tetragonal TlS in I4/mcm, no. 140
functional: AMSET in r2SCAN with spin-orbit coupling
AMSET thermopower at n = 10¹⁹ cm⁻³ and T = 300 K: -263 uV/K

TaNbN2Cl2 in Pmmn
functional: PET-MAD, harmonic (on a structure that the potential relaxed and DFT didn't)
MLIP-predicted lowest ω_opt(Γ) (< 0 if imaginary): 17 cm-1
ω_max(Γ) (MLIP, no LO-TO splitting): 627 cm-1
lowest cell-doubling zone-boundary phonon frequency (MLIP, imaginary modes shown as negative): -219 cm-1
largest imaginary phonon frequency from a machine-learning potential (given as negative, 0 if none): -219 cm-1
upper limit of the phonon spectrum predicted by an ML potential: 657 cm-1

Zr2B2N in R-3m, no. 166
functional: r²SCAN
magnetic moment: 0.00 μB/atom

Tl5Cs3 in C2/c, no. 15
functional: r2SCAN+rVV10
ρ: 6.97 g/cm3
ΔE vs. competing phases: 39 meV atom⁻¹
cohesive energy per atom: 1.93 eV per atom
DOS at EF: 0.28 per eV per atom

Li4SiS4 in C2/c
functional: TASK
TASK-calculated energy separation between the lowest direct gap and the fundamental gap: 0.18 eV

SnGe2 in P3m1, no. 156, neutral H_i center, 24-atom cell
functional: TPSS
remark: doubtful
density of states N(E) averaged over approximately EF ± 0.4 eV: 0.141 states/eV per atom

WIr2Al in P4/mmm
functional: PET-MAD-S 1.6 (machine-learned potential)
ΔHf: -0.64 eV per atom

Ga3InSeS3 in P3m1, no. 156, +0.8% biaxial strain in the (0001) plane
functional: optB88-vdW
energy difference ΔE with respect to the unstrained lattice: 0.957 meV atom⁻¹
average in-plane normal stress (+ tensile, − compressive): 0.803 GPa

Pb7Br3Cl11 in Pm
functional: r2SCAN+rVV10
magnetic moment: 0.00 μB/atom

LuSeF in Pnma
functional: r²SCAN
ΔHf: -3.07 eV per atom

H-LaBO3 in P21/m, (010) surface, 10.3 Å film
functional: GGA-PBE
E_vac − E_CBM: 2.74 eV

InPt2Li in Fm-3m, no. 225
functional: r²SCAN
ρ: 13.70 g/cm3
cohesive energy per atom: 4.46 eV per atom
DOS at EF: 0.45 per eV per atom